When LiNb3O8 (lithium triniobate) (Cm, monoclinic) is calculated with r2SCAN meta-GGA, the bulk over shear modulus is 2.53, the longitudinal sound speed is 6.65 km/s, the transverse sound speed is 3.38 km/s, the mean sound speed is 3.79 km/s, the Debye temperature is 476 K and the minimum lattice thermal conductivity is 1.3 W/(m K).
We ran r2SCAN meta-GGA on Ca2Pt3AuGe4 (P-4m2) (remark: metallic, and in good metals electrons carry most of the heat) and found that its bulk over shear modulus is 4.57, its longitudinal sound speed is 3.83 km/s, its transverse sound speed is 1.57 km/s, its mean sound speed is 1.78 km/s, its Debye temperature is 198 K and its minimum lattice thermal conductivity is 0.54 W/(m K).
We ran r2SCAN meta-GGA on Ni7Mg4Ge6 (Im-3m, cubic) (remark: metallic, and in good metals electrons carry most of the heat) and found that its bulk over shear modulus is 1.56, its longitudinal sound speed is 5.81 km/s, its transverse sound speed is 3.41 km/s, its mean sound speed is 3.78 km/s, its Debye temperature is 469 K and its minimum lattice thermal conductivity is 1.2 W/(m K).
When Sn2Ga2Ba (I4/mmm, tetragonal) is calculated with r2SCAN meta-GGA (remark: metallic, and in good metals electrons carry most of the heat), the bulk over shear modulus is 2.39, the longitudinal sound speed is 3.42 km/s, the transverse sound speed is 1.77 km/s, the mean sound speed is 1.98 km/s, the Debye temperature is 197 K and the minimum lattice thermal conductivity is 0.43 W/(m K).
We ran r2SCAN meta-GGA on Nb4Bi5AgO18 (Cm, monoclinic) and found that its bulk over shear modulus is 1.36, its longitudinal sound speed is 4.12 km/s, its transverse sound speed is 2.51 km/s, its mean sound speed is 2.77 km/s, its Debye temperature is 345 K and its minimum lattice thermal conductivity is 0.89 W/(m K).
When Be12Mn (I4/mmm, tetragonal) is calculated with r2SCAN meta-GGA (remark: metallic, and in good metals electrons carry most of the heat), the bulk over shear modulus is 0.90, the longitudinal sound speed is 10.7 km/s, the transverse sound speed is 7.19 km/s, the mean sound speed is 7.85 km/s, the Debye temperature is 1158 K and the minimum lattice thermal conductivity is 3.4 W/(m K).
We ran r2SCAN+U on K2MnF6 (P63mc) and found that its bulk over shear modulus is 1.90, its longitudinal sound speed is 3.95 km/s, its transverse sound speed is 2.20 km/s, its mean sound speed is 2.44 km/s, its Debye temperature is 300 K and its minimum lattice thermal conductivity is 0.79 W/(m K).
We ran r2SCAN meta-GGA on CaAu2SnGe (P4/nmm) (remark: metallic, and in good metals electrons carry most of the heat) and found that its bulk over shear modulus is 4.03, its longitudinal sound speed is 3.33 km/s, its transverse sound speed is 1.44 km/s, its mean sound speed is 1.62 km/s, its Debye temperature is 172 K and its minimum lattice thermal conductivity is 0.44 W/(m K).
We ran r2SCAN+rVV10 on C6H14ClNO6 (P21) and found that its bulk over shear modulus is 2.00, its longitudinal sound speed is 3.90 km/s, its transverse sound speed is 2.14 km/s, its mean sound speed is 2.38 km/s, its Debye temperature is 345 K and its minimum lattice thermal conductivity is 1.1 W/(m K).
When Au5Mg (C2/m, monoclinic) is calculated with r2SCAN meta-GGA (remark: metallic, and in good metals electrons carry most of the heat), the bulk over shear modulus is 5.54, the longitudinal sound speed is 3.24 km/s, the transverse sound speed is 1.23 km/s, the mean sound speed is 1.40 km/s, the Debye temperature is 161 K and the minimum lattice thermal conductivity is 0.47 W/(m K).
We ran r2SCAN meta-GGA on tetragonal antiperovskite Cr3AsN (remark: metallic, and in good metals electrons carry most of the heat) and found that its bulk over shear modulus is 1.58, its longitudinal sound speed is 6.43 km/s, its transverse sound speed is 3.77 km/s, its mean sound speed is 4.18 km/s, its Debye temperature is 545 K and its minimum lattice thermal conductivity is 1.5 W/(m K).
We ran r2SCAN meta-GGA on IrScO4 (P2_1/c, monoclinic) and found that its bulk over shear modulus is 2.62, its longitudinal sound speed is 6.25 km/s, its transverse sound speed is 3.15 km/s, its mean sound speed is 3.53 km/s, its Debye temperature is 470 K and its minimum lattice thermal conductivity is 1.4 W/(m K).
When Ca6Mg7 (R-3m) is calculated with r2SCAN meta-GGA (remark: metallic, and in good metals electrons carry most of the heat), the bulk over shear modulus is 1.83, the longitudinal sound speed is 5.30 km/s, the transverse sound speed is 2.98 km/s, the mean sound speed is 3.31 km/s, the Debye temperature is 314 K and the minimum lattice thermal conductivity is 0.63 W/(m K).
When AlGaMgS4 (Imma, orthorhombic) is calculated with r2SCAN meta-GGA, the bulk over shear modulus is 1.87, the longitudinal sound speed is 6.90 km/s, the transverse sound speed is 3.86 km/s, the mean sound speed is 4.29 km/s, the Debye temperature is 481 K and the minimum lattice thermal conductivity is 1.2 W/(m K).
When MgMnTiP3O12 (Cc, monoclinic) is calculated with r2SCAN+U, the bulk over shear modulus is 2.81, the longitudinal sound speed is 7.88 km/s, the transverse sound speed is 3.87 km/s, the mean sound speed is 4.35 km/s, the Debye temperature is 565 K and the minimum lattice thermal conductivity is 1.7 W/(m K).
When MgRh7 (Fm-3m) is calculated with r2SCAN meta-GGA (remark: metallic, and in good metals electrons carry most of the heat), the bulk over shear modulus is 1.85, the longitudinal sound speed is 6.11 km/s, the transverse sound speed is 3.43 km/s, the mean sound speed is 3.81 km/s, the Debye temperature is 473 K and the minimum lattice thermal conductivity is 1.2 W/(m K).